- PtMo5Nb6 (Immm, no. 71): r2SCAN ρλ figure of merit along the worst transport axis 15.4 ×10⁻¹⁶ Ω m²
- BaCuSeF (P4/nmm): r2SCAN first-neighbor distance r(Cu–Se) 2.53 Å, first-neighbor distance r(Ba–F) 2.63 Å
- TaLi4O5 (I4/m, no. 87): r2SCAN density of states at the Fermi level with spin-orbit coupling 0.21 per eV per atom, spin-orbit-corrected cohesive energy E_coh 5.18 eV per atom
- C14H16Cl2PtS2 (P-1, no. 2): r2SCAN + spin-orbit coupling spin splitting of the valence band 0.00 meV, α (VB spin splitting) 0.00 eV Å, spin splitting ΔCB 0.00 meV, spin-splitting parameter α of the conduction band 0.00 eV Å